Computed values

CoRh2Mo3 [P-6m2] by DFT-PBEsol => unit cell volume (6 atoms) 82.80 Å³
TaLa2NaO6 [P2_1/c] by DFT-HSE06 => unit cell volume 278.2 Å³, number of atoms in the cell 20
SnGeSe2 [Cmc21] by vdW-DF-cx => unit cell volume 412.1 Å³, number of atoms in the cell 16, volume per atom 25.76 Å³
NiIrW2 [Pmm2] by SOGGA11 => unit cell volume (4 atoms) 57.99 Å³
AlCoNbLi [P-43m] by PET-OMat-S (machine-learned potential) => unit cell volume 219.1 Å³, number of formula units Z 4
Cr3Y2Si4 [Cmcm] by DFT-r2SCAN => unit cell volume 621.7 Å³, number of atoms in the cell 36
Li2TlAsTe4 [I-42m] by DFT (LDA) (remark: doubtful: it relaxed to a cell whose proportions differ from the given one's by over 8%) => unit cell volume 449.6 Å³, number of atoms in the cell 16
MoTaN2 [Cmc2_1] by DFT (LDA) => unit cell volume 161.5 Å³, number of atoms in the cell 16